Computed values

Mn<sub>2</sub>NbTa [P4/mmm] by r2SCAN → ε<sub>2</sub> at 0.5 eV excluding the intraband (Drude) term 2.8, ε<sub>2</sub> at 0.75 eV excluding the intraband (Drude) term 2.0, ε<sub>2</sub> at 1 eV excluding the intraband (Drude) term 9.2, ε<sub>2</sub> at 1.25 eV excluding the intraband (Drude) term 22, ε<sub>2</sub> at 1.5 eV excluding the intraband (Drude) term 31, ε<sub>2</sub> at 2 eV excluding the intraband (Drude) term 40